First-principles data

* α-ThC2 in C2/c, no. 15: r2SCAN unit cell volume (12 atoms) 188.0 Å³
* BaAg4La in F-43m: BEEF-vdW unit cell volume (Z = 4) 625.0 Å³
* CoLaBaO4 in Aea2, no. 41: PBE+U volume of the unit cell (28 atoms) 412.7 Å³
* Cs2PtC6N6 in P-31m: r2SCAN conventional cell volume 392.3 Å³, number of formula units Z 1, volume per atom 26.15 Å³
* Ag2AuPt in R3m, no. 160: MACE-MPA-0 (machine-learned potential) volume of the conventional unit cell (hexagonal axes) 206.0 Å³, number of formula units Z 3
* CaTiF5 in C2/c: HISS conventional cell volume (28 atoms) 419.6 Å³
* Mg2KRbF6 in P4/mmm, no. 123: PET-MAD-S 1.6 (machine-learned potential) conventional cell volume (10 atoms) 129.4 Å³
* SnGe3Se4 in Pm, no. 6: rev-vdW-DF2 unit cell volume 194.8 Å³, number of formula units Z 1